With r2SCAN+rVV10, we obtain for R-3m Sb(01-15) on C2/c CaAl4O7(11-1) (remark: this method failed a lab check: work of separation) a work of separation of 0.389 J m⁻². With r2SCAN+rVV10, we obtain for Fm-3m LiF(100) on P4/nmm BaZrN2(001), fit 2 a work of separation of 0.527 J m⁻², a minimum atom–atom distance between film and substrate of 2.17 Å and an interface dipole barrier of 0.959 eV. With r2SCAN+rVV10, we obtain for orthorhombic lead zirconate (001) on top of sulvanite-type copper tantalum telluride (100) a work of separation of 0.847 J m⁻², a minimum atom–atom distance between film and substrate of 1.86 Å and an interface dipole barrier of 0.146 eV. Calculations on trigonal platinum diselenide (0001) on top of orthorhombic dicobalt silicide (001) with r2SCAN+rVV10 yield a work of separation of 1.20 J m⁻², a minimum atom–atom distance between film and substrate of 2.21 Å and a Φ(PtSe₂) − Φ(Co₂Si) of 0.15 eV. Calculations on hexagonal niobium gallium carbide (0001) on top of hexagonal SrAg₅(0001) with r2SCAN+rVV10 yield a work of separation of 2.90 J m⁻², a minimum atom–atom distance between film and substrate of 2.79 Å and a Φ(Nb₂GaC) − Φ(SrAg₅) of 0.574 eV. With r2SCAN+rVV10, we obtain for P4/mmm CoPt(001) on P-1 HfZrO4(001) [baddeleyite (001)] (remark: this method failed a lab check: work of separation) a work of separation of 1.89 J m⁻². With r2SCAN+rVV10, we obtain for RuAl(110) on Al-ended V2AlC(0001) (211 MAX structure) (remark: this method failed its lab check) a work of separation of 4.09 J m⁻², a work of adhesion (limited to the metal's work of cohesion) of 4.09 J m⁻² and an equilibrium contact angle of 59 deg. With r2SCAN+rVV10, we obtain for rhombohedral sodium lutetium sulfide (101̄1) on top of rhombohedral sodium bifluoride (011̄2), fit 2 a work of separation of 0.433 J m⁻², a minimum atom–atom distance between film and substrate of 2.20 Å and an interface dipole barrier of 0.789 eV. Calculations on tetragonal iron palladium (100) on top of palmierite-type Ba₃P₂O₈(011̄5), fit 2 with r2SCAN+rVV10 (remark: this method failed a lab check: work of separation) yield a work of separation of 1.05 J m⁻². With r2SCAN+rVV10, we obtain for tetragonal AlInAs₂(100) [zincblende (110)] on top of CdSb-type zinc monoarsenide (001) a work of separation of 0.911 J m⁻², a minimum atom–atom distance between film and substrate of 2.43 Å and an interface dipole barrier of 0.112 eV. Calculations on tetragonal Ir₃Si(101) on top of fcc platinum(100) with r2SCAN+rVV10 yield a work of separation of 4.76 J m⁻², a minimum atom–atom distance between film and substrate of 2.34 Å and a Φ(Ir₃Si) − Φ(Pt) of -0.71 eV. With r2SCAN+rVV10, we obtain for cubic lanthanum oxide (110) on top of cubic lead sulfide (110) a work of separation of 0.976 J m⁻², a minimum atom–atom distance between film and substrate of 2.23 Å and an interface dipole barrier of -1.63 eV. Calculations on palladium(111) in contact with lanthanum indate (100) with r2SCAN+rVV10 (remark: this method failed a lab check: a work of adhesion's change between two substrates) yield a work of separation of 1.58 J m⁻², a work of adhesion (limited to the metal's work of cohesion) of 1.58 J m⁻² and an equilibrium contact angle of 99.5 deg. Calculations on Fm-3m CaO(100) on Fd-3m ZnAl2S4(110) with r2SCAN+rVV10 yield a work of separation of 0.702 J m⁻², a minimum atom–atom distance between film and substrate of 1.77 Å and an interface dipole barrier of -1.85 eV. Calculations on P-3m1 BaMg2As2(0001) on R-3 SbI3(0001) with r2SCAN+rVV10 yield a work of separation of 0.36 J m⁻², a minimum atom–atom distance between film and substrate of 3.00 Å and an interface dipole barrier of -0.25 eV. Calculations on hexagonal tantalum diboride (0001) on top of β-MoTe₂(001) with r2SCAN+rVV10 yield a work of separation of 1.80 J m⁻², a minimum atom–atom distance between film and substrate of 2.72 Å and a Φ(TaB₂) − Φ(MoTe₂) of 0.14 eV. With r2SCAN+rVV10, we obtain for hafnium(0001) in contact with potassium tantalate (110) (remark: this method failed its lab check) a work of separation of 2.29 J m⁻², a work of adhesion (limited to the metal's work of cohesion) of 2.29 J m⁻² and an equilibrium contact angle of 87 deg. With r2SCAN+rVV10, we obtain for tetragonal copper indium diselenide (103) on top of tetragonal silver indium selenide (101) a work of separation of 0.690 J m⁻², a minimum atom–atom distance between film and substrate of 2.42 Å and an interface dipole barrier of 0.239 eV. Calculations on fcc rhodium(110) on top of L12 VIr₃(110), fit 2 with r2SCAN+rVV10 yield a work of separation of 6.77 J m⁻², a minimum atom–atom distance between film and substrate of 2.64 Å and a Φ(Rh) − Φ(VIr₃) of 0.221 eV. Calculations on cubic hafnium oxide (110) on top of half-Heusler niobium iron antimonide (110) with r2SCAN+rVV10 yield a work of separation of 1.87 J m⁻², a minimum atom–atom distance between film and substrate of 1.99 Å and an interface dipole barrier of -2.42 eV. With r2SCAN+rVV10, we obtain for cation-ordered rock-salt lithium orthoniobate (100) on top of cubic boron nitride (100) a work of separation of 1.92 J m⁻², a minimum atom–atom distance between film and substrate of 1.39 Å and an interface dipole barrier of -1.89 eV. With r2SCAN+rVV10, we obtain for Fm-3m K2O(110) on Fddd InOF(011) a work of separation of 1.31 J m⁻², a minimum atom–atom distance between film and substrate of 2.03 Å and an interface dipole barrier of -1.78 eV. Calculations on tantalum nitride (101̄0) [P6̄2m] on top of monoclinic ScAl₃N₄(010) [wurtzite (11-20)] with r2SCAN+rVV10 (remark: this method failed a lab check: work of separation) yield a work of separation of 3.23 J m⁻². Calculations on Fm-3m Cu(110) on Fm-3m PbF2(110), fit 3 with r2SCAN+rVV10 (remark: this method failed a lab check: work of separation) yield a work of separation of 0.673 J m⁻². With r2SCAN+rVV10, we obtain for γ′-Cu₃Al(001) on top of tetragonal tellurium dioxide (101) (remark: this method failed a lab check: work of separation) a work of separation of 1.26 J m⁻². Calculations on trigonal calcium iodide (0001) on top of β-ThCl₄(100) with r2SCAN+rVV10 yield a work of separation of 0.11 J m⁻², a minimum atom–atom distance between film and substrate of 3.87 Å and an interface dipole barrier of 0.06 eV. With r2SCAN+rVV10, we obtain for orthorhombic ditungsten carbide (010) on top of orthorhombic barium disilicate (100) (remark: this method failed a lab check: work of separation) a work of separation of 0.669 J m⁻². With r2SCAN+rVV10, we obtain for rhombohedral Bi₂Te₂S(0001) on top of hafnium oxide (010) [Pbca] a work of separation of 0.384 J m⁻², a minimum atom–atom distance between film and substrate of 2.95 Å and an interface dipole barrier of -0.596 eV. Calculations on bcc sodium(110) on top of B₂₇-TiB(001) with r2SCAN+rVV10 yield a work of separation of 1.33 J m⁻², a minimum atom–atom distance between film and substrate of 2.79 Å and a Φ(Na) − Φ(TiB) of -0.839 eV. Calculations on ferroelectric orthorhombic hafnium oxide (110) on top of orthorhombic Cs₂P₃(100) with r2SCAN+rVV10 yield a work of separation of 0.72 J m⁻², a minimum atom–atom distance between film and substrate of 2.75 Å and an interface dipole barrier of 1.02 eV. Calculations on hexagonal Nb₄AlC₃(0001) on top of cubic germanium telluride (111) with r2SCAN+rVV10 (remark: this method failed a lab check: work of separation) yield a work of separation of 2.53 J m⁻². Calculations on Fm-3m Pt(110) on P-3m1 ZrTe2(0001) with r2SCAN+rVV10 yield a work of separation of 1.50 J m⁻², a minimum atom–atom distance between film and substrate of 2.51 Å and a Φ(Pt) − Φ(ZrTe₂) of 0.417 eV.